Computed values

| formula | space group | functional | result |
|---|---|---|---|
| Al2PtPd | P4/mmm | DFT (r2SCAN) | unit-cell volume 57.23 Å³; number of atoms in the cell 4 |
| LuGaO3 | P6_3/mmc | hybrid DFT (HSE06) | unit-cell volume 119.7 Å³; number of atoms in the cell 10 |
| 2H-AlP | - | DFT (PBEsol) | unit-cell volume 81.87 Å³; number of atoms in the cell 4 |
| NpAl4 | Imma | DFT (r2SCAN) | unit-cell volume 379.8 Å³; number of formula units Z 4 |
| Ba2AlBiO6 | Fm-3m | SOGGA | unit-cell volume (Z = 4) 528.6 Å³ |
| SiTe | C2 | r2SCAN+D3(BJ) | unit-cell volume 246.0 Å³; number of formula units Z 4 |
| Cd4MgHgBe2Te8 | Imm2 | PET-OMat-S (machine-learned potential) | unit-cell volume (32 atoms) 1036 Å³; volume per atom 32.38 Å³ |
| Rh5AgP | P4/mmm | DFT (r2SCAN) | unit-cell volume (Z = 1) 100.9 Å³ |
| Fe4O5 | Cmcm | r2SCAN+U | unit-cell volume 363.2 Å³; number of atoms in the cell 36 |
| Ge4S2Se5Te | P3m1 | BEEF-vdW | unit-cell volume 299.8 Å³; number of atoms in the cell 12; volume per atom 24.98 Å³ |
| MgNaAgSnS4 | I-4 | PET-OMat-S (machine-learned potential) | unit-cell volume 408.3 Å³; number of formula units Z 2; volume per atom 25.52 Å³ |
| TaTi2Mo5 | I4/mmm | hybrid DFT (HSE06) | unit-cell volume 251.6 Å³; number of atoms in the cell 16 |